Calculated properties

Formula, Space group, System, Functional, Result
BCoO3, R-3c, -, r2SCAN+SOC, valence spin splitting 0.00 meV; valence spin splitting coefficient α 0.00 eV Å; conduction spin splitting 0.00 meV; conduction spin splitting coefficient α 0.00 eV Å
Pd7SbTe2, I4/mmm, -, r2SCAN, interband ε2 (3 eV) 8.4; interband ε2 (5 eV) 5.0
AsP2SSc4, P2/m, -, r2SCAN, shear modulus 70.8 GPa; Young's modulus 172 GPa; Poisson ratio 0.21; density 3.82 g/cm³; hydrostatic bulk modulus 100 GPa; universal anisotropy index 0.28
AgSr2Zn, P2_1/m, -, r2SCAN, elastic constant (C11) 37.4 GPa; elastic constant (C12) 22.1 GPa; elastic constant (C13) 18.2 GPa; elastic constant (C22) 47.2 GPa; elastic constant (C23) 23.3 GPa; elastic constant (C33) 39.9 GPa
Ca3F8Sr(221) slab, Pm-3m, "half a layer of F termination above SrCa, from the bulk band edges", HSE06, surface ionization energy 8.93 eV
IrO12Tl6(21-31) slab, R-3, -, r2SCAN, surface energy 0.69 J/m2
S2Te, C2, "free-standing 2D crystal, 4 layers", LDA, hole mass (harmonic mean over directions) 0.866 m_e
GeSe(100)/SrAl4O7(100) heterojunction, -, -, r2SCAN+rVV10 with HSE06 band edges, valence offset (film less substrate) 3.27 eV; conduction offset (film less substrate) -0.99 eV